Calculated properties

* Ni2S3Ta (No. 11): PBEsol+DMFT electronic specific-heat coefficient γ 11.046 mJ/(mol K²)
* Co3Cr (No. 139), +0.5% (001) biaxial strain: PBEsol+DMFT electronic specific-heat coefficient γ 28.200 mJ/(mol K²)
* CoNiPd2Sb8 (No. 2): PBEsol+DMFT electronic specific-heat coefficient γ 13.57 mJ/(mol K²)
* C4Cr3Nb (No. 221): PBEsol+DMFT electronic specific-heat coefficient γ 40.904 mJ/(mol K²)
* VP (I41md): PBEsol+DMFT electronic specific-heat coefficient γ 0.606 mJ/(mol K²)
* chi-Co3W, -1% strain applied along the [0001] axis: PBEsol+DMFT electronic specific-heat coefficient γ 17.100 mJ/(mol K²)
* FeB-type TiSi (Pnma), +3.38% shear strain between [100] and [010]: PBEsol+DMFT electronic specific-heat coefficient γ 1.362 mJ/(mol K²)
* Ir4Ru (No. 87): PBEsol+DMFT electronic specific-heat coefficient γ 11.250 mJ/(mol K²)
* TaFeIr2 (I-4m2), on the lattice of CrFeIr2: PBEsol+DMFT electronic specific-heat coefficient γ 12.500 mJ/(mol K²)
* CaCo4N4Sr (No. 97): PBEsol+DMFT electronic specific-heat coefficient γ 5.54 mJ/(mol K²)
* CuFeGa2Ir2Ti2 (No. 115): PBEsol+DMFT electronic specific-heat coefficient γ 29.296 mJ/(mol K²)
* NiPdPt8 (No. 83): PBEsol+DMFT electronic specific-heat coefficient γ 48.38 mJ/(mol K²)
* MoPd4 (I4/m): PBEsol+DMFT electronic specific-heat coefficient γ 12.070 mJ/(mol K²)
* L10 CoPt (P4/mmm), +1.12% shear strain between [100] and [001]: PBEsol+DMFT electronic specific-heat coefficient γ 45.48 mJ/(mol K²)
* Hf3Mn2Pd (No. 123), (110)-oriented surface, d_slab = 6.7 Å: PBEsol+DMFT electronic specific-heat coefficient γ 68.76 mJ/(mol K²)
* FeMn3Nb4 (No. 47): PBEsol+DMFT electronic specific-heat coefficient γ 21.160 mJ/(mol K²)
* TiNbGaAl (Pmmm): PBEsol+DMFT electronic specific-heat coefficient γ 6.576 mJ/(mol K²)
* C2TiW (No. 38): PBEsol+DMFT electronic specific-heat coefficient γ 4.188 mJ/(mol K²)
* Sn2V (No. 180): PBEsol+DMFT electronic specific-heat coefficient γ 18.153 mJ/(mol K²)
* C2Sc3Ti (No. 194), at 6 gigapascals: PBEsol+DMFT electronic specific-heat coefficient γ 39.870 mJ/(mol K²)
* AuCNb2 (No. 194), (11-20)-plane biaxial strain: +3%, cell clamped out of plane: PBEsol+DMFT electronic specific-heat coefficient γ 5.976 mJ/(mol K²)
* Mn5CoSi6 (Immm): PBEsol+DMFT (remark: not the ground state) electronic specific-heat coefficient γ 129.0 mJ/(mol K²)
* Al3CoSn2Y3 (No. 189): PBEsol+DMFT electronic specific-heat coefficient γ 7.731 mJ/(mol K²)
* Fe3RuSc4 (No. 229): PBEsol+DMFT electronic specific-heat coefficient γ 53.240 mJ/(mol K²)
* TaCo6Al5 (Cmmm): PBEsol+DMFT electronic specific-heat coefficient γ 42.58 mJ/(mol K²)
* As3Nb3P2SbTa3 (No. 5): PBEsol+DMFT electronic specific-heat coefficient γ 2.62 mJ/(mol K²)
* N5Nb4 (No. 87): PBEsol+DMFT electronic specific-heat coefficient γ 4.428 mJ/(mol K²)
* BC2V6 (No. 148): PBEsol+DMFT electronic specific-heat coefficient γ 23.724 mJ/(mol K²)
* HfZrCoAs, (100) film, about 10 Å thick (on the ordered crystal's own axes), with P for the outermost As: PBEsol+DMFT electronic specific-heat coefficient γ 11.196 mJ/(mol K²)
* C6CrNb2Ta3 (No. 156), uniaxial strain ∥ [1-100]: -4.5%, transverse dimensions constant: PBEsol+DMFT electronic specific-heat coefficient γ 30.61 mJ/(mol K²)
* ordered VS0.5Se1.5 (No. 31), +3% (001) biaxial strain: PBEsol+DMFT electronic specific-heat coefficient γ 22.305 mJ/(mol K²)
* IrRuW2 (No. 65): PBEsol+DMFT electronic specific-heat coefficient γ 7.916 mJ/(mol K²)